First-principles data

Crystal, Symmetry, Method, Result
ordered Mg0.5Cd0.5Te, P-4m2, PBEsol+D3(BJ), atomic volume 32.3 Å^3/atom
Eu2Cr5O10, P-1, "PET-OMat, harmonic, on a structure that the potential relaxed and DFT didn't", "frequency of the softest zone-centre optic mode with a machine-learning interatomic potential (negative when imaginary) 80 cm-1; highest zone-centre mode wavenumber from an ML force field neglecting LO/TO splitting 576 cm-1; lowest phonon frequency at cell-doubling wavevectors from a machine-learning potential (negative if imaginary) 40 cm-1; MLIP minimum phonon frequency ω_min (negative if imaginary, otherwise 0) 0 cm-1; highest phonon frequency from a machine-learned interatomic potential 604 cm-1; ⟨ωph⟩ (ML potential) 358 cm-1"
CaCuTeF, P4/nmm, r2SCAN+rVV10, magnetic moment per atom 0.00 μB per atom
TlAg5Se3, P4/nbm, PBE, formation enthalpy -0.13 eV/atom